Calculated properties

* wurtzite gallium nitride, Al–Li defect pair (Al_{Ga}–Li_{Ga}): HSE (1+/0) donor level above the valence band 0.04 eV, donor ionization energy (1+/0) 3.16 eV, acceptor ionization energy (0/1-) 0.60 eV, (0/1-) acceptor level below the conduction band 2.60 eV, (1-/2-) double acceptor level above the valence band 1.16 eV, (1-/2-) double acceptor level below the conduction band 2.03 eV
* tetragonal SrAu₂S₂ (No. 141), Au self-interstitial (Auᵢ): HSE (2-/3-) triple acceptor level above the valence band 2.41 eV, (2-/3-) triple acceptor level below the conduction band 0.01 eV
* tetragonal CdBeTe₂ (No. 122), I dopant on a Te site (I_{Te}): HSE (1+/1-) transition level above the valence band 2.21 eV, (1+/1-) transition level below the conduction band 0.52 eV
* triclinic barium zinc pyrophosphate (BaZnP₂O₇) (No. 2), F dopant on an O site (F_{O}), 2i site at (0.3, 0.65, 0.43): r²SCAN with HSE06 band edges (1+/1-) transition level above the valence band 4.43 eV, (1+/1-) transition level below the conduction band 2.07 eV
* zinc-blende Si₀.₅Ge₀.₅, P–vacancy defect pair (P_{Si}–Va_{Si}), ordered arrangement of the alloy atoms: r²SCAN (remark: P_Si–v_Si(-1) can rearrange into a lower defect; P_Si–v_Si can rearrange into a lower defect) acceptor ionization energy (0/1-) 0.32 eV
* Ba4In2Te2Se5 (P4/mbm), Ba vacancy, site 4g at 0.15 0.66 0: DD-RSH-CAM (remark: further charges may be stable) (0/2-) transition level above the valence band 1.04 eV, (0/2-) transition level below the conduction band 2.03 eV
* bixbyite indium(III) oxide (No. 206), W–Zr defect pair (W_{In}–Zr_{In}): HSE (4+/3+) transition level above the valence band 2.11 eV, (4+/3+) transition level below the conduction band 0.50 eV
* 2H-tungsten diselenide (No. 194), Ir dopant on a W site (Ir_{W}): r²SCAN+rVV10 with HSE06 band edges (remark: further charges may be stable) (1+/0) donor level above the valence band 0.68 eV, donor ionization energy (1+/0) 0.82 eV, acceptor ionization energy (0/1-) 0.88 eV, (0/1-) acceptor level below the conduction band 0.62 eV